BLYP gives hexagonal Ag2O (P-3m1) a conventional cell volume of 47.29 Å³ and a number of formula units Z of 1. LDA predicts that trigonal ordered Cd0.5Hg0.5S (P3m1, No. 156) has a unit cell volume (4 atoms) of 96.87 Å³. r²SCAN+rVV10 gives monoclinic TlCoZrSe3 (P2_1/m, No. 11) a cell volume of 293.0 Å³, a number of formula units Z of 2 and a volume per atom of 24.42 Å³. PBEsol predicts that delafossite cuprous aluminate (R-3m, No. 166) has a cell volume V (hexagonal axes) of 119.1 Å³ and a number of atoms in the cell of 12. MACE-MPA-0 (machine-learned potential) gives Ge2Ta2O7 (Fd-3m) a volume of the unit cell (88 atoms) of 1162 Å³. PBEsol gives trigonal Ga2InNAs2 (P3m1, No. 156) a cell volume (12 atoms) of 244.2 Å³ and a volume per atom of 20.35 Å³. HSE06 gives monoclinic Si2PN (P2/m, No. 10) a cell volume of 130.1 Å³ and a number of formula units Z of 2. r²SCAN+rVV10 predicts that rhombohedral ZnGe2Se (R3m, No. 160) has a unit cell volume (hexagonal axes) of 272.9 Å³, a number of atoms in the cell of 12 and a volume per atom of 22.74 Å³. PBEsol gives hexagonal WRu (P-6m2, No. 187) a unit cell volume (Z = 1) of 29.07 Å³ and a volume per atom of 14.53 Å³. r2SCAN gives Li5BiO (P21) a cell volume V (42 atoms) of 650.2 Å³. r2SCAN gives Zr4CoP (I422) a volume of the conventional unit cell (12 atoms) of 222.0 Å³ and a volume per atom of 18.50 Å³. r2SCAN gives trigonal Na2SrSe2 (P-3m1, No. 164) a volume of the unit cell of 138.4 Å³ and a number of atoms in the cell of 5. MACE-MPA-0 (machine-learned potential) gives orthorhombic Ni4Ru3Al (Pmmm, No. 47) a volume of the unit cell of 99.16 Å³, a number of formula units Z of 1 and a volume per atom of 12.39 Å³. r²SCAN+D4 predicts that triclinic Ca10N4SeS3 (P1, No. 1) has a unit-cell volume of 373.5 Å³ and a number of atoms in the cell of 18. MACE-MPA-0 (machine-learned potential) gives MgAu2GeS4 (I-4) a unit cell volume of 360.7 Å³ and a number of formula units Z of 2. OFR2 gives tetragonal CaZnO2 (P4/mmm, No. 123) a cell volume V of 48.59 Å³ and a number of atoms in the cell of 4. PET-OMat-S (machine-learned potential) gives rhombohedral SrZrO3 (SZO) (R-3, No. 148) a volume of the conventional unit cell (hexagonal axes, 30 atoms) of 459.1 Å³ and a volume per atom of 15.30 Å³. r2SCAN predicts that SrMgAl2Sn (Imm2) has a unit cell volume (Z = 2) of 251.0 Å³. r2SCAN predicts that tetragonal CrSi2 (chromium disilicide) (P4/mmm, No. 123) (remark: not the ground state) has a conventional cell volume (Z = 1) of 40.69 Å³ and a volume per atom of 13.56 Å³. PBE predicts that tetragonal TiVO4 (I-4m2, No. 119) has a unit cell volume (12 atoms) of 136.2 Å³. r²SCAN+rVV10 gives rhombohedral SrSnSe2 (R-3m, No. 166) a cell volume V (hexagonal axes) of 348.8 Å³ and a number of atoms in the cell of 12. optB88-vdW predicts that hexagonal TaN (tantalum nitride) (P6_3/mmc, No. 194) has a unit cell volume of 43.23 Å³ and a number of atoms in the cell of 4. r2SCAN gives tetragonal Fe2C (diiron carbide) (I4/mcm, No. 140) (remark: doubtful) a conventional cell volume of 107.9 Å³ and a number of atoms in the cell of 12. GFN1-xTB (tight binding) gives trigonal CSi2 (P-3m1, No. 164) (remark: doubtful: it relaxed to a cell whose proportions differ from the given one's by over 8%) a unit cell volume (Z = 2) of 87.04 Å³ and a volume per atom of 14.51 Å³. HSE06 gives cubic RuPdAs (F-43m, No. 216) a volume of the conventional unit cell (Z = 4) of 186.0 Å³. PET-OMAD-S (machine-learned potential) gives monoclinic ordered RuGe0.5Si0.5 (P2_1, No. 4) a conventional cell volume of 107.7 Å³ and a number of atoms in the cell of 8. r²SCAN+U gives Cs3CoFeO5 (Ama2) a unit-cell volume of 888.8 Å³ and a number of atoms in the cell of 40. r2SCAN gives YBiO4 (P2/c) a unit cell volume (Z = 2) of 157.8 Å³ and a volume per atom of 13.15 Å³. LDA predicts that Fe2CoAlC (P4/mmm) (remark: doubtful) has a conventional cell volume of 48.70 Å³, a number of atoms in the cell of 5 and a volume per atom of 9.740 Å³. r2SCAN predicts that orthorhombic Y2HfPt3 (Immm, No. 71) has a conventional cell volume of 248.4 Å³ and a number of atoms in the cell of 12. PBEsol gives orthorhombic MgOsO4 (Pnc2, No. 30) a conventional cell volume of 127.4 Å³ and a number of atoms in the cell of 12. MACE-MPA-0 (machine-learned potential) gives Ca4Au2O (P21/m) a cell volume (Z = 2) of 374.3 Å³.